First-principles data

Crystal; Space group; Functional; Remark; Result
Cs₂WBr₄F₂; I4/mmm, tetragonal; r2SCAN+U+rVV10; -; "unit cell volume 578.7 Å³; number of formula units Z 2; volume per atom 32.15 Å³"
Al₆As₃Sb₂Bi; C2/m, monoclinic; SevenNet-0 (machine-learned potential); -; unit cell volume (24 atoms) 518.3 Å³
HfZrCr₄; F-43m, cubic; r²SCAN; -; "unit cell volume 355.1 Å³; number of formula units Z 4; volume per atom 14.80 Å³"
ordered In₀.₄Al₀.₆Sb; R3m, rhombohedral; GGA-PBE; -; "unit cell volume (hexagonal axes) 969.8 Å³; number of atoms in the cell 30"
BaSrHf2O6; Imm2; r²SCAN; -; "volume of the unit cell 280.8 Å³; number of formula units Z 2"
Sr₃SnS; Pnma, orthorhombic; r²SCAN; -; "unit cell volume 711.8 Å³; number of atoms in the cell 20"
Nb₈Ni₂SnSi; P422, tetragonal; BLYP; -; "volume of the unit cell 214.6 Å³; number of formula units Z 1"
Au₃Al₅; Pmmm, orthorhombic; r²SCAN; -; "volume of the unit cell 129.6 Å³; number of atoms in the cell 8; volume per atom 16.20 Å³"
Cu₆Sn₅; C2/c, monoclinic; LDA; -; cell volume (44 atoms) 738.8 Å³
LaBi2; Cmce; PW91; -; "volume of the unit cell 812.3 Å³; number of atoms in the cell 24"
TaVO₄; Cmmm, orthorhombic; CHGNet 0.3.0 (machine-learned potential); -; volume of the conventional unit cell (Z = 2) 138.6 Å³
naquite (FeSi); -; SevenNet-l3i5 (machine-learned potential); -; "unit-cell volume 88.14 Å³; number of formula units Z 4; volume per atom 11.02 Å³"
MgBiSbSe₄; C2/m, monoclinic; GGA-PBE; -; cell volume V (Z = 4) 790.5 Å³
NbGa; Cmcm, orthorhombic; GGA-PBEsol; -; "unit-cell volume 129.4 Å³; number of formula units Z 4; volume per atom 16.17 Å³"
BaAu(CN)₃; P4/nmm, tetragonal; r²SCAN; -; "volume of the conventional unit cell (Z = 2) 300.5 Å³; volume per atom 18.78 Å³"
GaSeTe; P1, triclinic; r²SCAN; -; "unit-cell volume 168.7 Å³; number of formula units Z 2"
CoAg; P-6m2, hexagonal; PET-OMat-S (machine-learned potential); -; "cell volume V 29.10 Å³; number of formula units Z 1"
SnGeSi₄N₈; R3m, rhombohedral; PET-MAD-S 1.6 (machine-learned potential); -; "unit cell volume (hexagonal axes) 390.6 Å³; number of atoms in the cell 42"
InGa3AlP2As3; Cm; GFN1-xTB (tight binding); -; "unit-cell volume 464.3 Å³; number of formula units Z 2; volume per atom 23.22 Å³"
TiIrMgAl; F-43m; GGA-PBEsol; -; unit-cell volume (Z = 4) 237.6 Å³
PdPt3Ge2Si2; Cc; PET-OMAD-S (machine-learned potential); -; unit cell volume (32 atoms) 493.7 Å³
MgNb₂N₄; I4₁md, tetragonal; r²SCAN; -; "unit cell volume 346.4 Å³; number of formula units Z 4; volume per atom 12.37 Å³"
HfMoCN; P3m1, trigonal; rSCAN; -; "cell volume 44.39 Å³; number of formula units Z 1"
Au3InSbBi; P21/m; PET-OMAD-S (machine-learned potential); doubtful: it relaxed to a cell whose proportions differ from the given one's by over 8%; "unit-cell volume 265.2 Å³; number of atoms in the cell 12"
K3VO4; I-42m; r2SCAN+rVV10; -; cell volume (16 atoms) 289.3 Å³
CaSn₄Se₅; R-3m, rhombohedral; r²SCAN; -; "conventional cell volume (hexagonal axes, 30 atoms) 820.6 Å³; volume per atom 27.35 Å³"
ordered Sn₀.₃Si₀.₇; I-4m2, tetragonal; GFN1-xTB (tight binding); -; unit cell volume (20 atoms) 499.0 Å³
Mg₂GeO₄; Pbam, orthorhombic; HSE; -; unit cell volume (14 atoms) 135.4 Å³
NbTaMo2Si4; Pmmm; GGA-PBEsol; -; "unit cell volume 118.1 Å³; number of formula units Z 1; volume per atom 14.76 Å³"
SrLa₂Ir₆Si₆; Fmmm, orthorhombic; r²SCAN; -; unit cell volume (60 atoms) 1061 Å³
Cd₅ZnS₂Te₄; Cm, monoclinic; Stillinger-Weber (force field); -; "volume of the conventional unit cell 713.6 Å³; number of formula units Z 2; volume per atom 29.73 Å³"
Cd₂OTe; P3m1, trigonal; GGA-PBE; -; cell volume (Z = 1) 101.6 Å³